Simulation summary

With DD-RSH-CAM, we obtain for an aluminum-on-zinc substitution in ordered Cd0.2Zn0.8Se0.8S0.2 (space group Imm2) (site 4d at 0 0.4 0.02) a (1+/0) thermodynamic transition level above the valence band edge of 2.88 eV and a donor ionization energy (1+/0) of 0.02 eV. With r2SCAN with HSE06 band edges, we obtain for a nitrogen monovacancy in ordered Ga0.25Al0.75N (space group Pmn21) (site 4b at 0.24 0.66 0.38) a (3+/2+) thermodynamic transition level above the valence band edge of 0.73 eV, a (3+/2+) thermodynamic transition level below the conduction band edge of 4.23 eV, a (2+/1+) thermodynamic transition level above the valence band edge of 0.88 eV, a (2+/1+) thermodynamic transition level below the conduction band edge of 4.08 eV, a (1+/0) thermodynamic transition level above the valence band edge of 3.90 eV and a donor ionization energy (1+/0) of 1.07 eV. Calculations on a lithium-on-cadmium substitution in ordered Mg0.5Cd0.25Zn0.25O (space group I-42m) with r2SCAN with HSE06 band edges (remark: further charges may be stable) yield an acceptor ionization energy (0/1−) of 1.18 eV and a (0/1−) thermodynamic transition level below the conduction band edge of 1.81 eV. With HSE06, we obtain for a zirconium-on-praseodymium substitution in O2Pr2Te (space group I4/mmm) (remark: further charges may be stable; 4f levels left out) a (1+/0) thermodynamic transition level above the valence band edge of 1.75 eV and a donor ionization energy (1+/0) of 0.61 eV. With HSE06, we obtain for a nitrogen-on-sulfur substitution in FHfKS2 (space group P21/m) (site 2e at 0.68 0.25 0.97) a (1+/1−) thermodynamic transition level above the valence band edge of 0.73 eV and a (1+/1−) thermodynamic transition level below the conduction band edge of 2.02 eV. Calculations on N on Te's site in Cu2HgSiTe2S2 (space group C2) with DD-RSH-CAM yield an acceptor ionization energy (0/1−) of 0.33 eV and a (0/1−) thermodynamic transition level below the conduction band edge of 0.95 eV. Calculations on aluminum on the silicon site in Al2O7Si2 (space group C2/m) with r2SCAN with HSE06 band edges (remark: The perfect crystal gains by a distortion that a defect or a carrier set off in another calculation, so it is probably unstable at 0 K, and these numbers are for the undistorted form) yield an acceptor ionization energy (0/1−) of 1.98 eV and a (0/1−) thermodynamic transition level below the conduction band edge of 5.32 eV. With HSE06, we obtain for N on O's site in Ba2SrSeO6 (space group Fm-3m) a (2+/0) thermodynamic transition level above the valence band edge of 1.58 eV, a (2+/0) thermodynamic transition level below the conduction band edge of 2.98 eV, an acceptor ionization energy (0/1−) of 2.25 eV and a (0/1−) thermodynamic transition level below the conduction band edge of 2.32 eV. With r2SCAN with HSE06 band edges, we obtain for a hydrogen interstitial in Ge2N2O (space group Cmc21) a (1+/1−) thermodynamic transition level above the valence band edge of 3.72 eV and a (1+/1−) thermodynamic transition level below the conduction band edge of 0.71 eV. Calculations on interstitial silicon in Sb2SiZn (space group I-42d) with r2SCAN+rVV10 with HSE06 band edges yield a (2+/1+) thermodynamic transition level above the valence band edge of 0.40 eV, a (2+/1+) thermodynamic transition level below the conduction band edge of 0.77 eV, a (1+/0) thermodynamic transition level above the valence band edge of 0.42 eV, a donor ionization energy (1+/0) of 0.75 eV, an acceptor ionization energy (0/1−) of 0.74 eV and a (0/1−) thermodynamic transition level below the conduction band edge of 0.43 eV. Calculations on interstitial O in LuY3O6 (space group C2) with r2SCAN with HSE06 band edges yield a (0/2−) thermodynamic transition level above the valence band edge of 1.94 eV and a (0/2−) thermodynamic transition level below the conduction band edge of 3.66 eV. Calculations on interstitial zirconium in O12Y4Zr3 (space group P-1) with HSE06 yield a (1+/0) thermodynamic transition level above the valence band edge of 5.07 eV, an acceptor ionization energy (0/1−) of 5.30 eV, a (1−/2−) thermodynamic transition level above the valence band edge of 5.70 eV and a (1−/2−) thermodynamic transition level below the conduction band edge of 0.13 eV.